DFT results

1. PtS2 (P63mc): DFT (LDA) lowest optical-branch frequency at the BZ center (negative for an imaginary mode) 31.94 cm^-1
2. BiTlSe2 (R-3m, No. 166): DFT-r2SCAN net magnetic moment μ 0.00 μB/atom
3. Mn2Co3Si (Cmmm): r²SCAN+DMFT at 600 K with a fixed double counting, paramagnetic, from the conductivity under 0.5 eV plasma energy ħω_p from σ_1(ω) below 0.5 eV in dynamical mean-field theory 3.39 eV
4. CsYC2O6 (C2/c, No. 15): DFT-r2SCAN electric field gradient V_zz at C 2.81 ×10²¹ V/m², (V_xx − V_yy)/V_zz at the C site 0.20
5. Zn3AuIr2Zr3 (P-62m, No. 189): DFT-r2SCAN 4d-projected electron count per Zr site in the occupied bands 3.2, E_F-referenced center of mass of the occupied Zr 4d partial DOS -2.51 eV, 5d-projected electron count per Ir site in the occupied bands 8.1, E_F-referenced center of mass of the occupied Ir 5d partial DOS -3.09 eV, 5d-projected electron count per Au site in the occupied bands 9.7, E_F-referenced center of mass of the occupied Au 5d partial DOS -5.26 eV
6. Cu4PbBaO6 (C2/m, No. 12): SevenNet-0 (machine-learned potential) shear modulus (VRH average) 34.56 GPa, Young's modulus (Voigt–Reuss–Hill average) 91.65 GPa, highest zone-center phonon frequency of the computed cell 515.4 cm^-1, isotropic Poisson ratio (VRH) 0.326, polycrystalline longitudinal sound velocity 4.550 km s⁻¹, shear sound speed (polycrystalline) 2.313 km s⁻¹
7. Ca2Pd3O8 (R-3m): r²SCAN shifted to the HSE06 gap absorption threshold for vertical transitions at α = 1 μm⁻¹ 2.89 eV, calculated absorption edge offset above E_g 0.11 eV, absorption threshold for vertical transitions at α = 10 μm⁻¹ 3.53 eV, linear absorption coefficient (direct transitions, 589 nm) 0.00 per μm, limiting efficiency of a 0.5-micrometre-thick solar cell based on the direct absorption spectrum 5.1 %
8. BaNb2O11As2 (R-3m, No. 166): r²SCAN shifted to the HSE06 gap absorption threshold for vertical transitions at α = 1 μm⁻¹ 3.94 eV, calculated absorption edge offset above E_g 0.30 eV, absorption threshold for vertical transitions at α = 10 μm⁻¹ 4.68 eV, linear absorption coefficient (direct transitions, 589 nm) 0.00 per μm, limiting efficiency of a 0.5-micrometre-thick solar cell based on the direct absorption spectrum 0.1 %
9. Ir4Rh (I4/m, No. 87): DFT-r2SCAN atomic volume 14.1 Å³ per atom
10. Ta9Sn2C6 (P-31m): DFT-r2SCAN E_f -0.43 eV atom⁻¹
11. AlB2-type YB2, T = 600 K: DFT-r2SCAN (remark: metallic, and in good metals electrons carry most of the heat; by r2SCAN, their part is 50 W/(m K) at 300 K; the lattice part leaves out scattering by electrons, so may be too high) phonon thermal conductivity along the a axis 16 W/m·K, LTC along the b-axis 16 W/m·K, κ_ph ∥ c 24 W/m·K
12. Al10Si2O19 (Pm, No. 6): DFT-r2SCAN E_f -3.17 eV atom⁻¹